Compound  Symmetry  Functional  Result
monoclinic Br8CdKPu2  P2/m, #10  r2SCAN+rVV10  DOS at the Fermi level (SOC included) 0.65 per eV per atom
tetragonal In4SnTe5  I4/mmm, #139  r2SCAN+rVV10  DOS at the Fermi level (SOC included) 0.50 per eV per atom
tetragonal Cu3Rh4Sb  I4/mmm, #139  DFT (r2SCAN)  DOS at the Fermi level (SOC included) 1.08 per eV per atom
monoclinic MoPt2Rh2  C2/m, #12  DFT (r2SCAN)  DOS at the Fermi level (SOC included) 1.05 per eV per atom
tetragonal Al2AuHf  P4/mmm, #123  DFT (r2SCAN)  DOS at the Fermi level (SOC included) 0.34 per eV per atom
rhombohedral SbSe2Ti2  R-3m, #166  r2SCAN+rVV10  DOS at the Fermi level (SOC included) 0.90 per eV per atom
monoclinic Ni2Te3Zr  P21/m, #11  r2SCAN+rVV10  DOS at the Fermi level (SOC included) 0.70 per eV per atom
Bi3O5  C2/m  DFT (r2SCAN)  DOS at the Fermi level (SOC included) 0.10 per eV per atom
tetragonal NiPt8  I4/mmm, #139  DFT (r2SCAN)  DOS at the Fermi level (SOC included) 0.91 per eV per atom; cohesive energy including spin-orbit coupling 5.08 eV atom⁻¹
cubic IrMnRuSn  F-43m, #216  DFT (r2SCAN)  DOS at the Fermi level (SOC included) 0.47 per eV per atom
MgHfZr6  P4/mmm  DFT (r2SCAN)  DOS at the Fermi level (SOC included) 1.24 per eV per atom; cohesive energy including spin-orbit coupling 5.11 eV atom⁻¹
La3AuZn3  Imm2  DFT (r2SCAN)  DOS at the Fermi level (SOC included) 0.89 per eV per atom
trigonal AuHf10Sn7  P-31m, #162  DFT (r2SCAN)  DOS at the Fermi level (SOC included) 0.56 per eV per atom
Hf3Rh2Pd2  C2/m  DFT (r2SCAN)  DOS at the Fermi level (SOC included) 0.47 per eV per atom
GdMgAu  P-62m  DFT (r2SCAN)  DOS at the Fermi level (SOC included) 0.63 per eV per atom
monoclinic Ba3MoO9Pu2  P2/m, #10  DFT (r2SCAN)  DOS at the Fermi level (SOC included) 0.20 per eV per atom
monoclinic K3PuSe6Th2  C2/m, #12  r2SCAN+rVV10  DOS at the Fermi level (SOC included) 0.38 per eV per atom
rhombohedral AuS2V  R-3m, #166  DFT (r2SCAN)  DOS at the Fermi level (SOC included) 0.16 per eV per atom
rhombohedral Al8Hf3Mo  R3m, #160  DFT (r2SCAN)  DOS at the Fermi level (SOC included) 0.39 per eV per atom
orthorhombic BiHf3  Cmcm, #63  DFT (r2SCAN)  DOS at the Fermi level (SOC included) 0.84 per eV per atom
tetragonal Si2Ta2W  P4/mbm, #127  DFT (r2SCAN)  DOS at the Fermi level (SOC included) 0.48 per eV per atom; cohesive energy including spin-orbit coupling 6.83 eV atom⁻¹
monoclinic Ag3Au4Pt2  C2/m, #12  DFT (r2SCAN)  DOS at the Fermi level (SOC included) 0.29 per eV per atom
tetragonal Au3Ca2Sn4Zn  P-4m2, #115  DFT (r2SCAN)  DOS at the Fermi level (SOC included) 0.27 per eV per atom
orthorhombic AlAu2U  Pnma, #62  DFT (r2SCAN)  DOS at the Fermi level (SOC included) 0.76 per eV per atom